Calculated properties

[r2SCAN] La2IrCu3Sn4 [P-4m2]: reflectance at a wavelength of 450 nm = 45 %, reflectance at a wavelength of 550 nm = 54 %, reflectance at a wavelength of 633 nm = 55 %, reflectance at a wavelength of 650 nm = 55 %
[r2SCAN] Rb2K2LiAgAs2 [P-1]: bulk modulus = 20 GPa
[r2SCAN] UNiGe [Pnma]: net magnetic moment μ = 0.0 μB per atom
[r2SCAN] Sc4Mg3Pd [P4/mmm]: width of the hyperbolic region = 0.00 eV, average imaginary part of the interband relative permittivity (800–2500 nm) = 27
[HSE06] Mn(VO)2(PO4)2·4H2O [I4/m]: max abs(m) in Mn atomic spheres = 4.24 Bohr magnetons, max abs(m) in V atomic spheres = 0.75 Bohr magnetons, max abs(m) in O atomic spheres = 0.10 Bohr magnetons
[r2SCAN+U+rVV10 shifted to the HSE06 gap] Tl2InTiBr6 [P-1]: calculated optical absorption onset relative to E_g = 0.09 eV, threshold energy for direct absorption of 10 per micrometer = 3.20 eV, direct contribution to the absorption coefficient at 589 nm = 0.00 per μm, maximum theoretical PV efficiency for a 0.5-micrometer-thick absorber (direct absorption only) = 14.7 %
[r2SCAN with spin–orbit coupling] NaBaP [P-62m]: intrinsic Seebeck coefficient at 900 K with DOS scattering = -366 μV K⁻¹
[PET-OMat-S (machine-learned potential)] ordered Zn0.75Cd0.25 [R-3m]: ΔH_f = 0.1 eV atom⁻¹
[HSE06] beta-Si3N4, P_Si–V_Si complex (remark: P_Si–v_Si(-5) may not be converged; P_Si–v_Si can rearrange into a lower defect): metastable charge-state transition level (4-/5-) referenced to the VBM = 4.99 eV, metastable charge-state transition level (4-/5-) under the CBM = 0.79 eV
[r2SCAN] HgCd4SeTe4 [R3m], biaxially strained by +1.5% in the (0001) plane, cell otherwise fixed: wavenumber of the lowest-lying optical phonon at the Brillouin zone centre (negative if imaginary) = 18.57 1/cm
[HSE06] CaHf2F11 [Ibam]: calculated E_g (one spin channel) = 9.32 eV
[r2SCAN] Y3Ir2Ag [P4/mmm]: electric field gradient V_zz at Ag = 2.34 ×10²¹ V/m², electric field gradient asymmetry η at the silver nucleus = 0.00
[r2SCAN+rVV10 shifted to the HSE06 gap] C8H10N4NiO6 [P21/c]: index of refraction at 589 nm for light polarized 23° from the c-axis = 1.47, refractive index at 589 nm for light polarized along b = 1.79, real part of the refractive index at 589 nm with the electric field 31° off the a axis = 1.82
[r2SCAN] BaAgTeF [P4/nmm]: modulus of rigidity = 18 GPa, Young modulus = 47 GPa
[HSE06] Bi2O3 [R-3c]: calculated minimum direct band gap = 3.737 eV [observed: Bi2O3 (β, tetragonal, P-421c): band gap = 2.58 eV]
[r2SCAN+rVV10] LiAg2IBr6 [P1]: average electron effective mass = 1.20 m₀